RuNiCuGa (F-43m, No. 216) by DFT-PBEsol -> elastic stiffness coefficient c44 121.2 GPa, free-carrier plasma energy averaged over all directions 4.729 eV, direction-averaged ρλ 6.937 10⁻¹⁶ Ω m², polycrystalline Poisson's ratio ν (Hill average) 0.359
Sr2OSe (P4/nmm, No. 129) by r2SCAN+rVV10 -> number of electrons in occupied 2p states per O atom 5.4, centre of gravity of the occupied O 2p states with respect to the top of the valence band -1.50 eV, number of electrons in occupied 4p states per Se atom 5.4, centre of gravity of the occupied Se 4p states with respect to the top of the valence band -1.00 eV